* Cu2CdSiSe4 (Pmn21): r2SCAN+rVV10 modulus of rigidity 25 GPa, Young's modulus E 68 GPa
* UZrC2 (R-3m): r2SCAN meta-GGA modulus of rigidity 118 GPa, Young's modulus E 287 GPa
* Hg₂Cd₃SeS₄ (I-4m2): r2SCAN meta-GGA modulus of rigidity 15 GPa, Young's modulus E 42 GPa
* HfAs2 (Pnma): r2SCAN meta-GGA modulus of rigidity 80.4 GPa, Young's modulus E 198 GPa, Poisson's ratio σ 0.23, crystallographic density Dx 9.66 g/cm³, bulk modulus B 121 GPa, elastic anisotropy (universal index) 0.16